DFT results

When Fe3Rh2 (P4/mmm) is calculated with r2SCAN + spin-orbit coupling, the spin magnetisation is 2.05 T. In experiments on Fe0.6Rh0.4 (alloy), the saturation moment per atom is 2.26 μB (0 K).